Computed values

LiZnP3O9 [P212121, no. 19]
functional: r2SCAN shifted to the HSE06 gap
refractive index at long wavelengths: 1.62
electronic permittivity: 2.63
refractive index at 589 nm: 1.63
birefringence at long wavelengths: 0.003
birefringence at 589 nm: 0.003
Abbe number: 85

ReP4 [Pbca, no. 61]
functional: r2SCAN
bulk modulus: 164 GPa

Fr2CrI4 [I4/mmm, no. 139]
functional: r2SCAN+U+rVV10
magnetic moment: 0.57 μB per atom

WS2 (0001) [P63/mmc] on Ag2SO4 (111) [Fddd]
functional: r2SCAN+rVV10
work of separation: 0.49 J/m²
shortest distance across: 2.57 Å
interface dipole: -0.57 eV

Sr3Ga2SnSi [Imm2, no. 44], applied [001]–[100] shear of +2.25%
functional: vdW-DF3-opt2
calculated band gap: 0.00 eV

C21H25NO6 [P1, no. 1]
functional: r2SCAN+rVV10
mean Bader basin volume (C): 9.3 Å³
mean Bader basin volume (H): 6.3 Å³
mean Bader basin volume (O): 16.0 Å³
mean Bader basin volume (N): 13.6 Å³

L21 FeCo2Ga(110), 8.0 Å thick layer
functional: rev-vdW-DF2
magnetic moment: 1.19 μB per atom

monoclinic Nb6C5 [C2/m, no. 12]
functional: r2SCAN
formation energy: -0.70 eV per atom